Calculated properties

crystal & space group & theory & minimum cadmium–gallium bond distance d$_{min}$ [Å] & minimum dysprosium–gallium bond distance d$_{min}$ [Å] \\
\hline
GaCdDy & P$\bar{6}$2m, No. 189 & r2SCAN & 2.75 & 3.05 \\